CuAg5 (P4/mmm) by DFT-r2SCAN => abs. cross section per particle volume (small sphere in water, 400–700 nm) 44 μm²/μm³, abs. cross section per particle volume (small sphere in water, 700–1350 nm) 0.44 μm²/μm³